Crystal & Space group & Functional & Remark & Result \\
\hline
monoclinic HfMo$_2$O$_8$ & No. 15 & HSE & - & magnetic moment per formula unit 0.00 μB \\
cubic ZnFeCr$_4$S$_8$ & No. 216 & GGA-PBEsol & not the ground state & total magnetic moment 15.61 μB per formula unit \\